DFT results

formula	symmetry	case	functional	remark	result
Ru2CoNiAl4 intermetallic	I-4m2, no. 119	-	PBEsol	-	E_form -0.67 eV/atom
CaCuSn intermetallic	P4/nmm, no. 129	-	HISS+SOC	-	calculated energy gap 0.00 eV
Zn2MnPd2O8 (zinc manganese palladium oxide)	C2/m, no. 12	(3 1 -1) surface, outermost layer O, subsurface O and PdO, from the bulk band edges	HSE06	-	surface ionisation energy 7.72 eV
(NH4)2NaAlF6	Fm-3m	-	r²SCAN	has imaginary modes	electronic contribution to the dielectric constant 2.02; refractive index (RI) 1.42; n_max − n_min 0.000; normal-incidence reflectivity from ε_∞ 0.030; α_el 8.87 Å³ per formula unit; highest LO frequency of the IR-active modes 3522 1/cm